{"compound": "MgPdGeO4", "space_group": "Imma", "method": "r2SCAN", "volumetric mass density [g cm⁻³]": 5.61, "formation energy with respect to competing phases [meV/atom]": 183, "cohesive energy (E_coh) [eV atom⁻¹]": 4.67}
{"compound": "NbAs2", "space_group": "C2/m", "measured": "density = 7.41 g/cm³ (monoclinic)", "method": "r²SCAN+rVV10", "volumetric mass density [g cm⁻³]": 7.45, "formation energy with respect to competing phases [meV/atom]": -90, "cohesive energy (E_coh) [eV atom⁻¹]": 4.93, "DOS at the Fermi level [per eV per atom]": 0.07}
{"compound": "LiAlGe", "space_group": "F-43m", "method": "r2SCAN", "volumetric mass density [g cm⁻³]": 3.33, "cohesive energy (E_coh) [eV atom⁻¹]": 3.37}
{"compound": "AgCr3V2S8", "space_group": "Cm", "method": "r2SCAN", "volumetric mass density [g cm⁻³]": 4.07, "cohesive energy (E_coh) [eV atom⁻¹]": 4.29, "DOS at the Fermi level [per eV per atom]": 0.147}
{"compound": "LiSbSiO5", "space_group": "C2/c", "method": "r2SCAN", "volumetric mass density [g cm⁻³]": 4.24, "cohesive energy (E_coh) [eV atom⁻¹]": 5.16}
{"compound": "K2GeCl4F2", "space_group": "C2/m", "method": "r2SCAN", "volumetric mass density [g cm⁻³]": 2.63, "formation energy with respect to competing phases [meV/atom]": 25, "cohesive energy (E_coh) [eV atom⁻¹]": 3.44}
{"compound": "Cu3ZnS8", "space_group": "R-3", "method": "r²SCAN+rVV10", "volumetric mass density [g cm⁻³]": 4.36, "formation energy with respect to competing phases [meV/atom]": 41, "cohesive energy (E_coh) [eV atom⁻¹]": 3.51, "DOS at the Fermi level [per eV per atom]": 0.46}
{"compound": "Li2IBr", "space_group": "R3", "method": "PBE", "volumetric mass density [g cm⁻³]": 2.31, "formation energy with respect to competing phases [meV/atom]": 41, "cohesive energy (E_coh) [eV atom⁻¹]": 2.84}
{"compound": "Th2B", "space_group": "R-3m", "method": "r2SCAN", "volumetric mass density [g cm⁻³]": 9.92, "formation energy with respect to competing phases [meV/atom]": 201, "cohesive energy (E_coh) [eV atom⁻¹]": 6.10, "DOS at the Fermi level [per eV per atom]": 1.14}
{"compound": "Ag2CuF4", "space_group": "Cmce", "method": "r2SCAN", "volumetric mass density [g cm⁻³]": 6.43, "formation energy with respect to competing phases [meV/atom]": 39, "cohesive energy (E_coh) [eV atom⁻¹]": 3.30}
{"compound": "Cs2Te", "space_group": "P42/mnm", "measured": "Cs2Te (Pnma): density = 4.3 g/cm³ (pycnometric)", "method": "PBE", "volumetric mass density [g cm⁻³]": 2.94, "cohesive energy (E_coh) [eV atom⁻¹]": 2.23}
{"compound": "Mg2ScTaO6", "space_group": "R3", "method": "r²SCAN+rVV10", "volumetric mass density [g cm⁻³]": 5.63}
{"compound": "Na2ZnTe2", "space_group": "Ibam", "method": "PBE", "volumetric mass density [g cm⁻³]": 4.09, "formation energy with respect to competing phases [meV/atom]": 13, "cohesive energy (E_coh) [eV atom⁻¹]": 2.36}
{"compound": "KZr2As2", "space_group": "I4/mmm", "method": "r2SCAN", "volumetric mass density [g cm⁻³]": 4.24, "formation energy with respect to competing phases [meV/atom]": 225, "cohesive energy (E_coh) [eV atom⁻¹]": 4.44, "DOS at the Fermi level [per eV per atom]": 0.47}
{"compound": "D022 NbGa3", "method": "r2SCAN", "volumetric mass density [g cm⁻³]": 8.00, "formation energy with respect to competing phases [meV/atom]": -21, "cohesive energy (E_coh) [eV atom⁻¹]": 4.08, "DOS at the Fermi level [per eV per atom]": 0.15}
{"compound": "orthorhombic perovskite BaZrS3", "method": "r²SCAN+rVV10", "volumetric mass density [g cm⁻³]": 4.34, "formation energy with respect to competing phases [meV/atom]": -32, "cohesive energy (E_coh) [eV atom⁻¹]": 5.65}